Computed values

When amorphous Ge$_{32}$Sb$_{27}$Se$_{41}$ is calculated with r2SCAN+rVV10 (remark: a learned potential made the glass), the vibrational entropy at 300 K is 5.04 k_B per atom and the zero-point energy (ZPE) is 24.6 meV atom⁻¹.
When amorphous Si57H30N13 at 2.088 g/cm³ is calculated with r2SCAN+rVV10 (remark: a learned potential made the glass), the vibrational entropy at 300 K is 1.72 k_B per atom and the zero-point energy (ZPE) is 120 meV atom⁻¹.